crystal & space group & case & functional & remark & result \\
\hline
TeS2O8 & P2/c & - & a learned potential, harmonic, on a structure that the potential relaxed and DFT didn't & - & lowest Γ-point optical phonon frequency from a machine-learned potential (negative if imaginary) -44 1/cm; MLIP highest zone-center phonon frequency without the non-analytical correction 1424 1/cm; lowest phonon frequency at cell-doubling wavevectors from a machine-learning potential (negative if imaginary) -72 1/cm; imaginary soft-mode frequency from an ML potential (most negative value, 0 if none) -72 1/cm; highest phonon frequency from a machine-learned interatomic potential 1436 1/cm \\
Y3Mg2RuIr2Zn & Amm2 & - & r²SCAN & - & distance between the nearest ruthenium and zinc atoms 2.58 angstrom; distance between the nearest magnesium and ruthenium atoms 2.69 angstrom; distance between the nearest magnesium and iridium atoms 2.76 angstrom; distance between the nearest yttrium and ruthenium atoms 2.86 angstrom; distance between the nearest yttrium and iridium atoms 2.93 angstrom \\
MgCd3Te4 & P-43m & at 300 K & r2SCAN+rVV10 & - & κ$_{ph}$ 4.2 W/m·K; κ$_{L}$ (isotopically pure) 4.2 W/m·K; phonon thermal conductivity for a grain size of 100 nm 2.0 W/m·K; lattice thermal diffusivity (D$_{lat}$) 3.6 mm²/s; isochoric volumetric heat capacity 1.17 MJ/(m³ K); heat-capacity-weighted anharmonic linewidth-to-frequency ratio in percent 1.8 \\
MgCdIn$_{2}$ & P4/mmm & - & r²SCAN & - & r2SCAN resistivity of a square wire of width 8 nm at 300 K 17.4 uOhm cm \\
Mg$_{3}$Au$_{2}$In(101) surface & P4/mmm & 9.4 Å thin film & r²SCAN & - & work function Φ 3.89 eV \\
C$_{6}$H$_{7}$Cl$_{2}$N & P$\bar{1}$ & - & r2SCAN+rVV10 & - & E above hull 189 meV atom⁻¹; atomisation energy per atom 4.57 eV/atom; ρ$_{calc}$ 1.63 g/cm3 \\
C$_{12}$H$_{16}$Cu$_{2}$N$_{8}$ & Fdd2 & - & r2SCAN+rVV10 & - & 1s-projected electron count per H site in the occupied bands 0.7; H 1s-band center vs. VBM (occupied states) -6.45 eV \\
MgTi0.75Ge0.25O3 & R-3 & random alloy & r²SCAN & - & volume per atom 10.1 Å^3/atom \\
Li2PbPuS4 & P2/m & - & r2SCAN shifted to the HSE06 gap & - & theoretical E$_{onset}$ − E$_{g}$ 0.18 eV; absorption threshold for vertical transitions at α = 10 μm⁻¹ 2.77 eV; direct absorption coefficient at 589 nm 6.9 per μm; η$_{max}$ of an ideal 0.5 μm thick solar cell (direct transitions only) 19.1 % \\
crystalline TaV on amorphous HfO2 with 2 O/nm² between them & - & - & r2SCAN with HSE06 band edges & a learned potential made the glass; doubtful & Schottky barrier Φ$_{p}$ 4.097 eV \\
Pt$_{2}$PbGe$_{2}$ & P6$_{3}$/mmc & - & HSE & without LO-TO splitting & ω$_{max}$(Γ) 200 1/cm \\
AgCuCdSnSe$_{4}$ & I$\bar{4}$ & - & LDA & - & ΔE$_{f}$ -0.29 eV/atom \\
Rh$_{2}$O$_{3}$ (100) [Pbcn] on an Y$_{3}$TaO$_{7}$ (010) [C222$_{1}$] substrate & - & - & r2SCAN+rVV10 & - & W$_{sep}$ 1.42 J/m^2; minimum interfacial distance 1.94 angstrom; interface dipole barrier -0.66 eV \\
Au$_{5}$Sb$_{3}$ & P4/mmm & - & r²SCAN & - & distance between the nearest gold and antimony atoms 2.74 angstrom; Au–Au nearest-neighbor distance 2.96 angstrom \\
MnNi$_{7}$ & Fm$\bar{3}$m & - & r²SCAN & - & optical absorption per unit volume of a small spherical particle in water between 400 and 700 nm 15 μm²/μm³; optical absorption per unit volume of a small spherical particle in water between 700 and 1350 nm 4.2 μm²/μm³ \\
Ag$_{2}$CdSiTe$_{2}$Se$_{2}$ & P1 & temperature: 300 & r²SCAN & - & κ$_{L}$ along c at 300 K (r2SCAN-BTE) 0.57 W/m·K \\
LiInAs$_{2}$O$_{7}$ & C2 & - & r²SCAN & - & conduction-band density-of-states effective mass 0.38 m_0; conduction-band effective DOS at 300 K 5.9e+18 cm⁻³; energy offset of the second conduction band from the first 4.06 eV; m$_{h}$* 4.2 m_0; density of states effective mass of holes 5.2 m_0; 300 K effective density of valence-band states N$_{V}$ 3e+20 cm⁻³ \\
CsCdBi & P4/nmm & - & r2SCAN+rVV10 & - & principal EFG component V$_{zz}$ at the Cs site 0.70 ×10²¹ V/m²; EFG asymmetry parameter η at the Cs site 0.00; size of the Cs NMR quadrupolar coupling C$_{Q}$ 0.058 MHz; highest nuclear quadrupole resonance frequency of cesium 0.012 MHz; principal EFG component V$_{zz}$ at the Cd site -1.02 ×10²¹ V/m²; EFG asymmetry parameter η at the Cd site 0.00 \\
Zr$_{5}$Pb$_{3}$Sn & P6$_{3}$/mcm & - & r²SCAN & metallic, and in good metals electrons carry most of the heat & κ$_{e}$ (Wiedemann–Franz, 300 K) 15 W/m·K; Pugh's ductility index (B/G) 1.66; v$_{l}$ 4.43 km/s; sound velocity v$_{T}$ (shear mode) 2.56 km/s; average sound velocity 2.84 km/s; T$_{Debye}$ 297 K; minimum lattice thermal conductivity 0.66 W/m·K \\
Al$_{4}$Sn & I4/m & - & MACE-MPA-0 (machine-learned potential) & - & ΔE$_{f}$ 0.11 eV/atom \\
CsCrTe$_{2}$ & R3m & neutral V$_{Cs}$, 28-atom simulation cell & r²SCAN & - & average outward relaxation of the first-neighbor shell around the defect -0.068 angstrom; largest displacement of a host atom 0.165 angstrom \\
HfCoGe$_{2}$ & P4/nmm & - & r²SCAN & - & magnetic moment 0.00 μ_B/atom \\
1L-WSe$_{2}$ in contact with PtTe$_{2}$ & - & - & r2SCAN+rVV10 & - & work of separation without relaxation 0.282 J/m^2; out-of-plane spacing between the 2D layer and the electrode 3.55 angstrom; contact work function 4.41 eV; shift of the vacuum level caused by the 2D overlayer -0.0440 eV \\
P2/c ScTaO4(010) on Fm-3m KCl(100) & - & - & r2SCAN+rVV10 with HSE06 band edges & - & E$_{v}$(ScTaO$_{4}$) - E$_{v}$(KCl) -0.21 eV; E$_{c}$(ScTaO$_{4}$) - E$_{c}$(KCl) -1.01 eV \\